{"formula": "Sc2Rh4GaGe", "sg": "P4/mmm", "xc": "DFT-r2SCAN", "Sc 3d PDOS at EF (states/eV/Sc atom)": 0.31, "Rh 4d PDOS at EF (states/eV/Rh atom)": 0.67, "Ga 4s PDOS at EF (states/eV/Ga atom)": 0.004, "Ga 4p PDOS at EF (states/eV/Ga atom)": 0.30, "Ge 4s PDOS at EF (states/eV/Ge atom)": 0.026, "Ge 4p PDOS at EF (states/eV/Ge atom)": 0.52}
{"formula": "DyZnPO", "sg": "R-3m", "case": "at 300 K", "xc": "DFT-r2SCAN", "cutoff frequency for 50% of the phonon heat transport in 100 nm grains [1/cm]": 79, "cutoff frequency for 90% of the phonon heat transport in 100 nm grains [1/cm]": 141}
{"formula": "MgCd7Te8", "sg": "F-43m", "case": "Al on Mg's site", "xc": "r²SCAN+rVV10 with HSE06 band edges", "remark": "further charges may be stable", "(0/+) thermodynamic transition level above the valence band edge [eV]": 1.74, "(0/+) thermodynamic transition level below the conduction band edge [eV]": 0.02}
{"formula": "CuZnAuO4", "sg": "Imma", "xc": "DFT-r2SCAN", "calculated lowest direct energy gap with spin–orbit effects [eV]": 0.67}
{"formula": "MgIr4Si6", "sg": "I-42m", "xc": "DFT-r2SCAN", "mean atoms-in-molecules (AIM) basin volume for Mg [Å^3]": 6.0, "mean atoms-in-molecules (AIM) basin volume for Ir [Å^3]": 24.0, "mean atoms-in-molecules (AIM) basin volume for Si [Å^3]": 12.2}
{"formula": "Mg3Sc4Al", "sg": "P4/mmm", "xc": "DFT-HSE06", "volume [A^3/atom]": 22.2}
{"formula": "Os2Au5Si", "sg": "Pbam", "xc": "DFT-HSE06", "remark": "doubtful: it includes the strain energy of another functional's geometry", "formation energy from the elements [eV per atom]": 0.37}
{"formula": "La4Y2O9", "sg": "C2/m", "xc": "DFT-r2SCAN", "calculated Eg (direct) [eV]": 4.35}
{"formula": "HgTe2", "sg": "Pa-3", "xc": "DFT-HSE06", "calculated bandgap [eV]": 0.00}
{"formula": "Lu2SiO5(10-1) on AgAlTe2(101)", "xc": "r²SCAN+rVV10 with HSE06 band edges", "valence band offset Ev(Lu2SiO5) − Ev(AgAlTe2) [eV]": -3.15, "conduction band offset Ec(Lu2SiO5) − Ec(AgAlTe2) [eV]": 1.41}
{"formula": "Ba2CaP2", "sg": "P21/c", "xc": "r²SCAN+rVV10", "one-dimensional r.m.s. amplitude of vibration of barium atoms at 298 K [Å]": 0.127, "one-dimensional r.m.s. amplitude of vibration of calcium atoms at 298 K [Å]": 0.113, "one-dimensional r.m.s. amplitude of vibration of phosphorus atoms at 298 K [Å]": 0.123}
{"formula": "Nb9O21(PO4)", "sg": "I-4", "case": "Ta substitutional on Nb (Ta(Nb)), 2a position with (x, y, z) = (0, 0, 0)", "xc": "r²SCAN with HSE06 band edges", "remark": "By its imaginary polar vibration the perfect crystal would distort at 0 K, and these numbers are for the undistorted form", "unpaired-electron count n_unp at a net charge of +3": 1, "unpaired-electron count n_unp at a net charge of +2": 0.00, "unpaired-electron count n_unp at a net charge of 0": 0.00}
{"formula": "half-Heusler HfIrSb", "xc": "DFT-r2SCAN", "energy separation between the two highest valence bands [eV]": 0.00}
{"formula": "BaBPO5", "sg": "P3121", "xc": "DFT-r2SCAN", "electron polaron coupling constant α": 2.82, "e⁻ polaron binding energy [meV]": 162, "electron polaron effective mass [m_e]": 0.88, "valence-band Fröhlich constant": 5.82, "effective LO phonon energy ħω_LO [meV]": 55}
{"formula": "Y2CTe", "sg": "R3m", "xc": "DFT-r2SCAN", "mean atoms-in-molecules (AIM) basin volume for Y [Å^3]": 15.5, "mean atoms-in-molecules (AIM) basin volume for C [Å^3]": 22.3, "mean atoms-in-molecules (AIM) basin volume for Te [Å^3]": 36.4}
{"formula": "Hf3Mo2Pd", "sg": "P4/mmm", "case": "same cell size and shape as Nb3Mo2Pd", "xc": "DFT-HSE06", "calculated bandgap [eV]": 0.00}